DFT results

AuSn2Sb (R-3m)
functional: r2SCAN meta-GGA
remark: without LO-TO splitting
top zone-centre optical mode: 122 cm⁻¹

vanadium pentoxide (C2/m)
functional: r2SCAN+U+rVV10
magnetic moment per atom: 0.0 μB per atom